Calculated properties

We ran r²SCAN+U on BaFe4O7 (P63/m) and found that its per-atom electron population of the occupied Ba(5p) states is 5.9, its normalized first moment of the occupied Ba 5p projected density of states about the VBM is -11.58 eV, its per-atom electron population of the occupied Fe(3d) states is 5.7, its normalized first moment of the occupied Fe 3d projected density of states about the VBM is -5.53 eV, its per-atom electron population of the occupied O(2p) states is 5.2 and its normalized first moment of the occupied O 2p projected density of states about the VBM is -2.95 eV.
When intermetallic Ti2W (Cmcm, No. 63) is calculated with OFR2, the electronic DOS in a window of about ±0.2 eV centered on the Fermi energy is 1.269 states/eV per atom.
When intermetallic Sc6NiPt5 (Cmmm, No. 65) is calculated with r2SCAN, the imaginary part of the dielectric constant due to interband transitions at 0.5 eV is 28, the imaginary part of the dielectric constant due to interband transitions at 0.75 eV is 10, the imaginary part of the dielectric constant due to interband transitions at 1 eV is 13, the imaginary part of the dielectric constant due to interband transitions at 1.25 eV is 8.1, the imaginary part of the dielectric constant due to interband transitions at 1.5 eV is 6.5 and the imaginary part of the dielectric constant due to interband transitions at 2 eV is 7.2.
When an oxygen self-interstitial in lanthanum tungsten oxide La6WO12 (R-3, No. 148) is calculated with r²SCAN with HSE06 band edges, the charge-state transition level (2+/0) referenced to the VBM is 0.96 eV, the charge-state transition level (2+/0) under the CBM is 3.61 eV, the charge-state transition level (0/2−) referenced to the VBM is 1.84 eV and the charge-state transition level (0/2−) under the CBM is 2.73 eV.
When Ag6 Cd3 S3 Sb4 Se9 (P1, No. 1) is calculated with HSE06, the calculated energy gap is 1.54 eV.
When alpha-quartz-type GaAsO4 is calculated with r2SCAN, the density is 4.19 g/cm³, the energy above the lowest-energy combination of other phases is -56 meV per atom and the atomisation energy per atom is 4.45 eV per atom. In the lab, it shows a density of 4.2 g/cm³ (hexagonal, calculated from X-ray cell).
When CrFe2PtN (P4/mmm) is calculated with r2SCAN, the plasma frequency is 3.38 eV, the √⟨v_F²⟩ is 3.31 ×10⁵ m/s, the ρλ is 16.2 ×10⁻¹⁶ Ω m², the min. plasma freq. is 2.98 eV, the maximum plasma frequency is 3.56 eV and the ρ0λ along the best axis is 15.5 ×10⁻¹⁶ Ω m².
We ran PBEsol on C5 Si3 Ta1 Ti1 (Cm, No. 8) (+1% strain applied along the [001] axis) and found that its electronic DOS in a window of about ±0.2 eV centered on the Fermi energy is 0.179 states/eV per atom, its total energy per atom referenced to zero strain is 1.109 meV per atom and its σ_uniaxial (tensile > 0) is 3.346 GPa.
When the potassium magnesium molybdenum oxide K4MgMo3O12 (P-1, No. 2) is calculated with r2SCAN, the density is 3.14 g/cm³, the energy above the lowest-energy combination of other phases is 2 meV per atom and the atomisation energy per atom is 5.16 eV per atom.
We ran r2SCAN on the lithium iridium oxide Li3IrO4 (C2/m, No. 12) and found that its electron band mass is 15.00 m_e.
We ran r2SCAN on intermetallic Y3Au3Ga8 (C2/m, No. 12) and found that its Re(ε) at 633 nm is -2.8 and its absorptive part ε2 of the complex permittivity for 633 nm light is 25.
When the (100) facet of calcium yttrium zirconium nitride CaY3Zr2N6 (C2/m, No. 12) (film thickness 7.1 Å) is calculated with HSE06, the calculated energy gap is 0.00 eV.
We ran r²SCAN+rVV10 on intermetallic Ba2NiCu (R3m, No. 160) and found that its average QTAIM atomic volume of Ba is 44.8 Å³, its average QTAIM atomic volume of Ni is 22.5 Å³ and its average QTAIM atomic volume of Cu is 21.5 Å³.
When intermetallic PtAgAu (C2/m, No. 12) is calculated with r2SCAN, the formation energy per atom is -0.01 eV per atom.
We ran r²SCAN+rVV10 on Fm-3m KCl(100) on P4/nmm Ba2OTe(001) and found that its interfacial work of separation is 0.231 J/m^2, its minimum distance across the interface d_min is 3.38 angstrom and its potential step due to the interface dipole is -0.156 eV.
When intermetallic La3Co4Ga4 (I-43m, No. 217) is calculated with r2SCAN, the per-atom electron population of the occupied Ga(4s) states is 1.2, the centroid of the occupied Ga 4s PDOS (EF = 0) is -6.40 eV, the per-atom electron population of the occupied Ga(4p) states is 2.3 and the centroid of the occupied Ga 4p PDOS (EF = 0) is -2.21 eV.
When Ag2 O6 P1 V1 (C2/m, No. 12) is calculated with r2SCAN, the P–O nearest-neighbor distance is 1.53 angstrom, the V–O nearest-neighbor distance is 1.62 angstrom and the Ag–O nearest-neighbor distance is 2.24 angstrom.
When Ca2 In1 O6 Sb1 (P21/c, No. 14) (600 K) is calculated with r2SCAN, the median heat-carrier MFP is 16 nm, the median vg of heat-carrying phonons is 3.5 km s⁻¹ and the median lifetime of the phonons responsible for heat conduction is 3.6 ps.
When the strontium palladium oxide SrPdO3 (C2/m, No. 12) is calculated with MACE-MPA-0 (machine-learned potential), the lowest Γ-point phonon frequency excluding acoustic modes (imaginary reported as negative) is 43.67 1/cm.
When molybdenum-site iron in intermetallic TiNbMo2 (P4/mmm, No. 123) (1/16 substitution) is calculated with MACE-MPA-0 (machine-learned potential), the energy of substitution is -0.12 eV.
We ran r2SCAN on Al5As2PSe3 (Pmm2) and found that its electron effective mass along a is 0.33 m_e, its electron effective mass along the c axis is 0.40 m_e and its b-axis electron effective mass is 0.74 m_e.
We ran r²SCAN+rVV10 and r²SCAN on the calcium magnesium telluride Ca4MgTe5 (R-3m, No. 166) and found that its strongest IR peak position is 166 1/cm, its infrared intensity IIR of the strongest IR-active phonon is 1222 km/mol, its total intensity of the IR-active modes is 3112 km/mol and its highest polar LO phonon frequency is 246 1/cm.
We ran PBEsol on PdPtAl4 (P4/mmm) (remark: doubtful) and found that its electronic DOS in a window of about ±0.4 eV centered on the Fermi energy is 0.339 states/eV per atom.
When the titanium niobium boride TiNb2B2 (P4/mbm, No. 127) is calculated with r2SCAN, the root mean square electron velocity on the Fermi surface is 0.39 ×10⁶ m/s, the electron–phonon coupling-weighted log-average phonon energy ħω_log is 30 meV, the coupling-weighted RMS phonon energy is 36 meV, the λ⟨ω²⟩ is 520 meV², the phonon energy ħω where cumulative λ(ω) reaches λ/2 is 27 meV and the high-energy cut-off of the phonon spectrum is 85 meV.
We ran HSE06 on the (010) surface of Sr3CaSn4O12 (Pm) (ending in 2 O over 2 Sn, from the bulk band edges) and found that its conduction band minimum below the vacuum level is 3.34 eV.
When the lead manganese uranium oxide Pb2MnUO6 (C2/m, No. 12) is calculated with r²SCAN+U, the magnetic moment per atom is 0.50 Bohr magnetons per atom.
When Sr4MgNb3O12 (Im-3m) is calculated with r2SCAN, the reflectance at 450 nm is 13 %, the reflectance at 550 nm is 11 %, the reflectance at 633 nm is 9 % and the reflectance at 650 nm is 8 %.
We ran r2SCAN on intermetallic Hf2CoSn2 (C2/m, No. 12) and found that its formation energy per atom is -0.30 eV per atom.
We ran r²SCAN+rVV10 on Rb4(O2)2Cl (P2/m) and found that its energy above the ground-state hull is 92 meV per atom, its atomisation energy per atom is 3.06 eV per atom and its density is 3.08 g/cm³.
When Ba2I3Br (P-3m1) is calculated with vdW-DF3-opt1, the electron band mass is 0.36 m_e.
We ran r2SCAN on a self-trapped hole (STH) in zinc vanadium nitride Zn2VN3 (Cmc21, No. 36) (remark: no self-trapped carrier was found) and found that its self-trapping energy is 0.00 eV.
When the tin iridium oxide SnIrO4 (Cmmm, No. 65) is calculated with r2SCAN, the elongation of the Wulff shape is 1.03, the flatness of the crystal's equilibrium form is 1.42, the relative area of the most exposed facet family in the Wulff construction is 30 %, the area-weighted mean surface energy from the Wulff construction is 1.63 J/m^2, the formation energy of a 5 nm nanoparticle is -1.163 eV per atom and the particle sphericity from the Wulff construction is 0.92.